Sc3InYN5 (R3m) / PBEsol / unit-cell volume (hexagonal axes, 30 atoms): 361.4 Å³
CrFe3PtNi (Pm) / PBEsol (remark: doubtful) / unit-cell volume (6 atoms): 70.46 Å³ / volume per atom: 11.74 Å³
RhCoCu4Al6 (P2/m) / PBEsol / unit-cell volume: 161.4 Å³ / number of formula units Z: 1
SrMg4InPd2 (Immm) / r²SCAN / unit-cell volume (Z = 2): 365.7 Å³
Pb4SnS5 (I4/mmm) / PET-MAD-S 1.6 (machine-learned potential) / unit-cell volume: 527.8 Å³ / number of formula units Z: 2
Rb2PbPuBr8 (P2/m) / r²SCAN+rVV10 / unit-cell volume: 469.3 Å³ / number of atoms in the cell: 12 / volume per atom: 39.11 Å³
SrPbHf2O6 (Imm2) / SG4 / unit-cell volume (20 atoms): 271.4 Å³ / volume per atom: 13.57 Å³
InGaCdO4 (R3m) / LDA / unit-cell volume (hexagonal axes, Z = 3): 263.6 Å³ / volume per atom: 12.55 Å³
Sr18Dy7Ga5O36 (P-3) / HSE06 / unit-cell volume: 953.7 Å³ / number of formula units Z: 1 / volume per atom: 14.45 Å³
Be3CdTe4 (P-43m) / PET-MAD-S 1.6 (machine-learned potential) / unit-cell volume (8 atoms): 204.8 Å³ / volume per atom: 25.60 Å³
HfSSe (R3m) / rev-vdW-DF2 / unit-cell volume (hexagonal axes, Z = 3): 210.2 Å³ / volume per atom: 23.35 Å³
IrNi3Si4 (Cc) / PET-OMat-S (machine-learned potential) / unit-cell volume (Z = 4): 409.8 Å³
rock salt dysprosium phosphide / r²SCAN / unit-cell volume (8 atoms): 181.8 Å³
Fe2Ga2S5 (P-3m1) / r²SCAN+rVV10 / unit-cell volume (Z = 1): 170.1 Å³ / volume per atom: 18.90 Å³
HfZr2TiN4 (Cmme) / BLYP / unit-cell volume: 381.7 Å³ / number of atoms in the cell: 32
orthorhombic lanthanum titanium trioxide / r²SCAN+U / unit-cell volume (20 atoms): 252.2 Å³
ZrZnInAl (Pmmm) / r²SCAN / unit-cell volume: 73.17 Å³ / number of atoms in the cell: 4
wurtz-kesterite Li2ZnSnSe4 / rVV10 / unit-cell volume: 407.4 Å³ / number of formula units Z: 2 / volume per atom: 25.46 Å³
VW3N4 (Amm2) / PET-OMAD-S (machine-learned potential) / unit-cell volume (16 atoms): 155.2 Å³
Sc3IrGa2Al3 (P-62m) / r²SCAN / unit-cell volume: 158.0 Å³ / number of formula units Z: 1
anti-K2NiF4-type Ba4Bi2O / HSE06 / unit-cell volume (Z = 2): 523.2 Å³
ThW2SiC (Cmcm) / r²SCAN / unit-cell volume (20 atoms): 337.6 Å³
Nb4WMo3 (P4/mmm) / PET-MAD-S 1.6 (machine-learned potential) / unit-cell volume (8 atoms): 135.2 Å³
TlCuMgCdS4 (I-4) / r²SCAN+rVV10 / unit-cell volume (16 atoms): 364.6 Å³ / volume per atom: 22.79 Å³
TiCr2AlC2 (chromium titanium aluminum carbide) (P6_3/mmc) / r²SCAN / unit-cell volume: 135.3 Å³ / number of atoms in the cell: 12
Na2Tl3Br5 (C2/m) / MACE-MPA-0 (machine-learned potential) / unit-cell volume: 689.0 Å³ / number of atoms in the cell: 20
InAlAsBi (Pm) / PBE / unit-cell volume: 248.9 Å³ / number of formula units Z: 2
VAl2Fe (Fmmm) / PBEsol / unit-cell volume: 212.8 Å³ / number of formula units Z: 4 / volume per atom: 13.30 Å³
SnSSe (Ima2) / r²SCAN+rVV10 / unit-cell volume: 371.5 Å³ / number of formula units Z: 4
MgFeSn2O6 (R3) / r²SCAN / unit-cell volume (hexagonal axes, 30 atoms): 343.6 Å³ / volume per atom: 11.45 Å³
Ba2HfSe2S2 (I4/mmm) / r²SCAN+rVV10 / unit-cell volume: 398.9 Å³ / number of atoms in the cell: 14
InGaAs2 (P3m1) / PET-MAD-S 1.6 (machine-learned potential) / unit-cell volume: 102.6 Å³ / number of formula units Z: 1 / volume per atom: 25.66 Å³